First-principles data

AlFeMn7Ta3 (P3m1); r²SCAN; cell volume (12 atoms) 162.6 Å³
MgS2Se4Zn5 (Cm); r²SCAN; unit cell volume 533.1 Å³; number of formula units Z 2
As2Bi2Hf3Sc (P3m1); optB88-vdW; volume of the conventional unit cell (8 atoms) 185.3 Å³
FeMnPt6 (P4/mmm); PBE; cell volume V 120.3 Å³; number of atoms in the cell 8
Co3PbSi2Ti3 (P-62m); optB86b-vdW; volume of the unit cell (9 atoms) 128.7 Å³
LiP2 (P2/m); r²SCAN; volume of the conventional unit cell (Z = 2) 115.3 Å³
Ge5SiV2W (P1); PET-MAD-S 1.6 (machine-learned potential); conventional cell volume (9 atoms) 128.1 Å³; volume per atom 14.23 Å³
B4Hf3N (P63/mmc); r²SCAN; unit-cell volume 165.4 Å³; number of atoms in the cell 16
Os2B3 (P63/mmc); LDA; unit cell volume 93.05 Å³; number of formula units Z 2
kesterite CdCu2GeSe4; SCAN; cell volume V 368.9 Å³; number of atoms in the cell 16
HfNiPtZn (Imm2); r²SCAN; cell volume V (Z = 2) 120.4 Å³
MgZrGaAl (Pmmm); r²SCAN; unit cell volume (4 atoms) 72.00 Å³
Br2Cl3Cs2Pd (Immm); HSEsol; conventional cell volume (32 atoms) 1109 Å³
Mo2Nb3W2 (R-3m); SG4; volume of the conventional unit cell (hexagonal axes) 341.1 Å³; number of formula units Z 3; volume per atom 16.24 Å³
CeGeO8Zr2 (I-42m); r²SCAN; cell volume 282.7 Å³; number of atoms in the cell 24
Bi4Nb20O13 (P4/mmm); r²SCAN; volume of the conventional unit cell 559.8 Å³; number of atoms in the cell 37; volume per atom 15.13 Å³
Mo4ScTa (C2/m); PBEsol; unit-cell volume 195.9 Å³; number of formula units Z 2
Al5Ni (P-3m1); PET-OMat-S (machine-learned potential); cell volume 90.38 Å³; number of formula units Z 1
Gd7Ni2Te2 (Imm2); r²SCAN; unit-cell volume (22 atoms) 602.6 Å³
GeNiV (P21/m); r²SCAN; cell volume V (18 atoms) 236.5 Å³
Al3In2N8Sc3 (Cm); r²SCAN; cell volume V 341.5 Å³; number of formula units Z 2
Al5Co6Ga (Cmmm); r2SCAN+rVV10; cell volume V (24 atoms) 269.2 Å³; volume per atom 11.22 Å³
Na5NpTe4 (Immm); r2SCAN+rVV10; unit cell volume (20 atoms) 678.0 Å³; volume per atom 33.90 Å³
Ge13Os4Y3 (Pm-3n); r²SCAN; cell volume 736.4 Å³; number of atoms in the cell 40
Heusler Co2SnTi (Fm-3m); r²SCAN; unit-cell volume 222.1 Å³; number of atoms in the cell 16
MnMo4 (R-3m); PET-OMat-S (machine-learned potential) (remark: not the ground state); unit cell volume (hexagonal axes) 223.0 Å³; number of formula units Z 3
Mo2Ni (I4/mcm); HSE06; unit cell volume 165.5 Å³; number of formula units Z 4
elpasolite F6GaK2Li; PBE; volume of the unit cell (40 atoms) 532.8 Å³
H5NiSrY (P21/m); r²SCAN; volume of the unit cell 177.6 Å³; number of formula units Z 2; volume per atom 11.10 Å³
C2HfTi (P4/mmm); r²SCAN; volume of the unit cell 45.87 Å³; number of formula units Z 1
UCo2Si2 (I4/mmm); r²SCAN; unit cell volume (10 atoms) 147.8 Å³; volume per atom 14.78 Å³
Ga3O6Sc (R-3); PBEsol; cell volume V (hexagonal axes) 632.2 Å³; number of formula units Z 6